* Ga1 O1 P1 S3 (P1, triclinic): r²SCAN main component V_zz of the EFG tensor at Ga -3.29 ×10²¹ V/m², η_Q(Ga) 0.88, Ga quadrupolar coupling magnitude 13.6 MHz, highest Ga NQR frequency 7.62 MHz, main component V_zz of the EFG tensor at P 0.65 ×10²¹ V/m², η_Q(P) 0.93
* F5 K1 Li1 Y1 (P21/c, monoclinic), conduction electrons: HSE06 + spin-orbit coupling Seebeck coefficient at 300 K and a carrier concentration of 1e+18 cm⁻³ -434 μV/K, Seebeck coefficient at 300 K and a carrier concentration of 1e+19 cm⁻³ -241 μV/K, Seebeck coefficient at 300 K and a carrier concentration of 1e+20 cm⁻³ -84 μV/K